1. Au2SCl2 (P-1): r²SCAN+rVV10 single-crystal elastic constant C24 4.6 GPa, single-crystal elastic constant C25 -2.3 GPa, single-crystal elastic constant C26 -3.8 GPa, single-crystal elastic constant C34 -2.9 GPa, single-crystal elastic constant C35 5.3 GPa, single-crystal elastic constant C36 -1.8 GPa
2. Sc3Pt3Al8 (C2/m): DFT (r2SCAN) single-crystal elastic constant C44 75.6 GPa, single-crystal elastic constant C55 30.2 GPa, single-crystal elastic constant C66 65.3 GPa, single-crystal elastic constant C15 -25.9 GPa, single-crystal elastic constant C25 -14.8 GPa, single-crystal elastic constant C35 3.0 GPa